Calculated properties

Task: estimate the r2SCAN+rVV10 result for SbSe2 (P-3m1, #164).
Answer: average Bader volume of Sb 19.7 Å3 and average Bader volume of Se 30.0 Å3

Q: What does r2SCAN give for niobium(IV) carbide (NbC) (Cmcm, #63)?
A: The E_form is -0.3 eV atom⁻¹.
As measured, NbC (B1, Fm-3m) has a formation enthalpy of -33.7 kcal/mol, or -0.731 eV/atom (298 K).

Task: estimate the r2SCAN result for zinc(II) oxide (ZnO).
Answer: Froehlich coupling parameter of the electron polaron 0.740, electron polaron binding energy 52 meV, polaronic electron mass 0.23 mₑ, αh 2.01, polaron binding energy for holes 144 meV and m* (hole polaron) 2.7 mₑ

Task: estimate the PBEsol result for Na2Ga2OSe3 (C2, #5).
Answer: lowest optical phonon frequency at Γ (imaginary shown as negative) 60.47 cm-1, one-third of the trace of the high-frequency dielectric tensor 5.332 and static refractive index n(0) averaged over directions 2.309

Task: estimate the PET-OMat-S (machine-learned potential) result for Lu4Al3N7 (R3m, #160).
Answer: E_form -1.5 eV atom⁻¹

Task: estimate the r2SCAN result for BaTi2O5 (Pnma) (at 300 K).
Answer: phonon frequency below which 50% of the heat is carried for a grain size of 100 nm 84 cm-1 and phonon frequency below which 90% of the heat is carried for a grain size of 100 nm 371 cm-1

Task: estimate the r2SCAN+rVV10 result for Na2CaPuSe4 (P2/m).
Answer: energy above the convex hull 12 meV per atom, E_coh 4.10 eV atom⁻¹, ρ 5.22 g/cm³ and formation energy with SOC -1.734 eV atom⁻¹

Task: estimate the r2SCAN result for diaspore (aluminum oxide hydroxide).
Answer: phonon contribution to the Helmholtz free energy (T = 50 K) 148 meV per atom, phonon contribution to the Helmholtz free energy (T = 100 K) 148 meV per atom, phonon contribution to the Helmholtz free energy (T = 200 K) 145 meV per atom, phonon contribution to the Helmholtz free energy (T = 298 K) 139 meV per atom, phonon contribution to the Helmholtz free energy (T = 600 K) 93 meV per atom and phonon contribution to the Helmholtz free energy (T = 1000 K) -13 meV per atom

Task: estimate the r2SCAN+rVV10 result for Pd20Te7(01-12)/orthorhombic perovskite BaTiO3(100).
Answer: minimum interfacial distance 2.15 angstrom and interfacial dipole 0.24 eV

Task: estimate the r2SCAN result for Ca3Cu2Al9 (Immm, #71).
Answer: Ca 3d contribution to N(EF) in states per eV per Ca atom 0.40, Cu 3d contribution to N(EF) in states per eV per Cu atom 0.066 and Al 3p contribution to N(EF) in states per eV per Al atom 0.25

Q: What does PBEsol give for ScGaAl2N4 (Cmmm, #65) (+2% biaxial strain in the (100) plane) (remark: doubtful: two programs disagree under PBEsol)?
A: The Tr(κL)/3 at 300 K is 9.847 W/m·K and the orientation-averaged phonon thermal conductivity at 300 K for isotopically pure material is 9.879 W/m·K.

Task: estimate the r2SCAN+rVV10 with HSE06 band edges result for Vac_{F} in barium hexafluoroantimonate (BaSb2F12) (P-1, #2) (site 2i at 0.46 0.78 0.09, in the growth that favours it most) (remark: further charges may be stable).
Answer: ΔHf (EF = E_VBM + Eg/2) 0.85 eV